G0W0@r²SCAN run on Mg3TiO2(BO3)2 in Pmc21 finished: calculated E_g^G₀W₀ = 5.33 eV
G0W0@r²SCAN run on GaO in P-6m2 finished: calculated E_g^G₀W₀ = 2.58 eV
G0W0@r²SCAN run on rhombohedral O11V2W2 in R-3m finished: calculated E_g^G₀W₀ = 2.73 eV
G0W0@r²SCAN run on tetragonal LaO4TlZr in P4/nmm finished: calculated E_g^G₀W₀ = 3.45 eV